First-principles data

Compound  Symmetry  Case  Theory  Surface ionization energy [eV]
(0001)-oriented zinc hexafluorostannate surface  R3̄  a half layer of Zn termination above 3 F, from the bulk band edges  hybrid DFT (HSE06)  12.1